First-principles data

| crystal | space group | method | remark | result |
|---|---|---|---|---|
| rhombohedral ordered Mg0.25Cd0.75CO3 | R-3 | r2SCAN | - | conventional cell volume (hexagonal axes, 60 atoms) 653.4 Å³ |
| tetragonal MgGa2SnN4 | I-42m | TM | - | cell volume (16 atoms) 201.6 Å³ |
| rhombohedral ScC3O6H3 | R3m | r2SCAN | - | unit cell volume (hexagonal axes) 334.9 Å³; number of formula units Z 3; volume per atom 8.586 Å³ |
| monoclinic Ge5Si3C2 | Cm | PBE | - | cell volume 350.7 Å³; number of formula units Z 2 |
| MgCd3S4 | I-42m | HSE06 | - | volume of the unit cell 396.4 Å³; number of atoms in the cell 16; volume per atom 24.77 Å³ |
| hexagonal WGe2 | P6_222 | r2SCAN | - | volume of the conventional unit cell (Z = 3) 135.7 Å³ |
| triclinic HfInBiSe | P1 | r²SCAN+rVV10 | - | volume of the unit cell (80 atoms) 2021 Å³ |
| rutile TiO2 | - | PBEsol | - | cell volume 62.26 Å³; number of formula units Z 2 |
| monoclinic Sn3O4 | P2_1/c | rev-vdW-DF2 | - | unit cell volume (Z = 2) 235.1 Å³; volume per atom 16.79 Å³ |
| B2 RhAl | Pm-3m | PBEsol | - | unit cell volume (2 atoms) 26.26 Å³; volume per atom 13.13 Å³ |
| rhombohedral Cs2K2ZnSb2 | R-3m | TPSSh | - | conventional cell volume (hexagonal axes) 1013 Å³; number of atoms in the cell 21 |
| tetragonal Ta4Nb4Ni3Pd | I4mm | MACE-MPA-0 (machine-learned potential) | - | unit-cell volume (Z = 2) 385.5 Å³ |
| tetragonal CoAl2Cu | P4/mmm | HISS | doubtful | unit cell volume 49.44 Å³; number of atoms in the cell 4; volume per atom 12.36 Å³ |
| monoclinic K3Ac2Te4I | P2_1/m | r²SCAN+rVV10 | - | unit cell volume (Z = 2) 971.8 Å³ |
| trigonal SnSi5C6 | P3m1 | r2SCAN | - | cell volume (Z = 1) 134.8 Å³; volume per atom 11.23 Å³ |
| tetragonal Ba3TiO5 | I4/mcm | PBE | - | conventional cell volume (Z = 4) 655.2 Å³ |
| orthorhombic SnHf2SiO8 | Cmmm | PBEsol | - | unit cell volume 268.4 Å³; number of formula units Z 2 |
| monoclinic ordered Cd0.25Zn0.75Se0.25S0.25Te0.5 | Cm | r2SCAN | - | unit cell volume 419.0 Å³; number of atoms in the cell 16; volume per atom 26.19 Å³ |
| trigonal HfV2Rh9 | P-3m1 | HISS | - | unit-cell volume (12 atoms) 163.6 Å³ |
| orthorhombic CaZnSi2 | Cmcm | r²SCAN+rVV10 | - | cell volume (Z = 4) 298.6 Å³ |
| alpha-WSnO4 | - | MACE-MPA-0+D3(BJ) (machine-learned potential) | - | unit cell volume (Z = 4) 338.5 Å³; volume per atom 14.11 Å³ |
| tetragonal Sr2NbRuO6 | P4/mbm | LDA | - | unit cell volume 242.6 Å³; number of formula units Z 2; volume per atom 12.13 Å³ |
| rhombohedral ordered Ga0.4Sc0.4Al0.2N | R3m | PET-OMat-S (machine-learned potential) | - | unit cell volume (hexagonal axes, 30 atoms) 306.4 Å³ |
| trigonal ordered GaSe0.75S0.25 | P3m1 | PET-MAD-S 1.6+D3(BJ) (machine-learned potential) | - | cell volume V 188.5 Å³; number of atoms in the cell 8 |